DFT results

According to PBE, Mn2Fe7Co8B2 (Cmmm) has a magnetic moment of 36.72 μB/formula unit.
At the r²SCAN level, NaBaAg (Cmcm) shows a total magnetic moment of 0.00 μB/formula unit.